{"formula": "trigonal Y3As2Te", "sg": "P-3m1", "xc": "r2SCAN meta-GGA", "product of λ and the phonons' mean square energy in r2SCAN [meV²]": 60, "logarithmic mean energy of the phonons that couple in r2SCAN [meV]": 17.6}